Simulation summary

According to r2SCAN meta-GGA, Rb₂LiScF₆ (space group #225) has a magnetic moment per formula unit of 0.00 μB.
According to r²SCAN+rVV10, CaBiO(PO4) (space group P-1) has a magnetic moment per formula unit of 0.00 μB.
According to r2SCAN meta-GGA, Fe₇Co₄Ga (space group #65) has a magnetic moment per formula unit of 25.50 μB.
At the r²SCAN+rVV10 level, CoNb2Se6 (space group C2/m) shows a magnetic moment per formula unit of 0.00 μB.
At the r2SCAN meta-GGA level, KZnSb₅O₁₂ (space group #12) shows a magnetic moment per formula unit of 0.00 μB.
According to r2SCAN meta-GGA, CaFe2Ge2 (space group C2/m) has a magnetic moment per formula unit of 0.00 μB.
According to r2SCAN meta-GGA, cubic thulium sesquioxide (remark: 4f moments left out) has a magnetic moment per formula unit of 0.00 μB.
According to r2SCAN meta-GGA, CoAgAl₂ (space group #99) (remark: another spin order may be lower) has a magnetic moment per formula unit of 1.00 μB.
At the r²SCAN+U level, Co4Ta2O9 (space group P-3c1) shows a magnetic moment per formula unit of 0.00 μB.
At the r²SCAN+rVV10 level, rhombohedral sodium azide shows a magnetic moment per formula unit of 0.00 μB.
According to r2SCAN meta-GGA, Ti₆IrIn (space group #200) has a magnetic moment per formula unit of 0.00 μB.
At the r2SCAN meta-GGA level, CoRh₉Ir₂ (space group #123) shows a magnetic moment per formula unit of 0.00 μB.
According to DFT (PBEsol), EuZnSbF (space group #129) (remark: other calculations of this phase find no net moment) has a magnetic moment per formula unit of 6.94 μB.
At the RPBE level, TiMo₂ReS₈ (space group #156) (remark: another spin order may be lower) shows a magnetic moment per formula unit of 0.53 μB.
At the r2SCAN meta-GGA level, CuSbCl₄ (space group #88) shows a magnetic moment per formula unit of 0.00 μB.
According to r²SCAN+rVV10, Mo₂VTe₆ (space group #12) (remark: other calculations of this phase find no net moment) has a magnetic moment per formula unit of 2.00 μB.